Simulation summary

Within DFT (r2SCAN), Fe4Ge4Hf2Ti (space group Immm) (remark: doubtful) is found to have a unit-cell volume of 332.4 Å³ and a number of formula units Z of 2.
Ca2O6TiZr (space group Amm2) was studied in SevenNet-l3i5 (machine-learned potential) (remark: doubtful: it relaxed to a cell whose proportions differ from the given one's by over 8%), where its unit cell volume equals 284.4 Å³ and its number of atoms in the cell equals 20.
Within r2SCANh, anti-Ruddlesden–Popper Ca4As2O (space group I4/mmm) is found to have a unit cell volume of 316.4 Å³ and a number of formula units Z of 2.
Within MS2, CsKTe3 (space group Cmc21) is found to have a conventional cell volume (20 atoms) of 832.7 Å³.
Within hybrid DFT (HSE06), In4PSb3 (space group P3m1) is found to have a unit cell volume of 261.0 Å³, a number of formula units Z of 1 and a volume per atom of 32.62 Å³.
Dy3FeGe2 (space group Pnma) was studied in DFT (PBE), where its unit cell volume (Z = 4) equals 535.0 Å³ and its volume per atom equals 22.29 Å³.
Within PET-MAD-S 1.6 (machine-learned potential), KZnLaH6 (space group P3m1) is found to have a unit cell volume (Z = 1) of 99.81 Å³.
CoHfRuTi (space group P4mm) was studied in DFT (r2SCAN), where its unit-cell volume equals 59.49 Å³ and its number of formula units Z equals 1.
FO4Rb3 (space group I4/mmm) was studied in HSEsol, where its unit-cell volume (16 atoms) equals 310.5 Å³.
C2NbSi (space group P3m1) was studied in DFT (PBEsol), where its unit cell volume (4 atoms) equals 48.65 Å³.
Ca3PdAg2 (space group P4/mmm) was studied in DFT (PBEsol), where its volume of the unit cell equals 138.2 Å³, its number of atoms in the cell equals 6 and its volume per atom equals 23.03 Å³.
Within Tersoff (force field), Ge3Si (space group Cm) is found to have a unit-cell volume of 526.4 Å³ and a number of atoms in the cell of 24.
Within r2SCAN+rVV10, manganese(II) sulfide (space group P63/mmc) is found to have a conventional cell volume (4 atoms) of 67.12 Å³.
Al2ScTaO7 (space group Cmmm) was studied in DFT (PBE), where its unit cell volume equals 242.4 Å³ and its number of atoms in the cell equals 22.
CsLiS2Zn (space group I-4m2) was studied in hybrid DFT (HSE06), where its volume of the conventional unit cell (10 atoms) equals 234.1 Å³.
Within r2SCAN+U, Hf2MnNO5Sc (space group P31m) is found to have a unit-cell volume (Z = 3) of 369.3 Å³.
CoLaO5Sr2 (space group Fmmm) was studied in r2SCAN+U, where its unit cell volume (72 atoms) equals 1056 Å³ and its volume per atom equals 14.67 Å³.
strontium orthoplumbate (space group Pbam) was studied in MACE-MPA-0 (machine-learned potential), where its unit cell volume (Z = 2) equals 225.7 Å³.
Within DFT (PBEsol), K2AuSb (space group Cmcm) is found to have a conventional cell volume of 524.2 Å³ and a number of formula units Z of 4.
Mo2S3Se5W2 (space group P3m1) was studied in PBE+D3(BJ), where its volume of the unit cell (12 atoms) equals 225.8 Å³ and its volume per atom equals 18.82 Å³.
HfMgPd2 (space group P4/mmm) was studied in HSEsol, where its volume of the conventional unit cell equals 68.32 Å³, its number of atoms in the cell equals 4 and its volume per atom equals 17.08 Å³.
Within DFT (r2SCAN), BaGaO5Ta (space group C2/c) is found to have a conventional cell volume of 462.7 Å³, a number of formula units Z of 4 and a volume per atom of 14.46 Å³.
Within r2SCAN+U, low-temperature monoclinic barium bismuthate (space group P21/c) is found to have a volume of the conventional unit cell (20 atoms) of 331.4 Å³.
AuCuGa2Se4 (space group I-4) was studied in hybrid DFT (HSE06), where its conventional cell volume equals 373.7 Å³, its number of formula units Z equals 2 and its volume per atom equals 23.36 Å³.